{"compound": "Ag12Zn3Al", "space_group": "P4/mmm", "method": "r2SCAN", "reflectance (450 nm) [%]": 74, "reflectance (550 nm) [%]": 77, "reflectance (633 nm) [%]": 83, "reflectance (650 nm) [%]": 86}
{"compound": "Y4GePTe2", "space_group": "P2/m", "method": "r²SCAN+rVV10", "reflectance (450 nm) [%]": 32, "reflectance (550 nm) [%]": 32, "reflectance (633 nm) [%]": 35, "reflectance (650 nm) [%]": 35}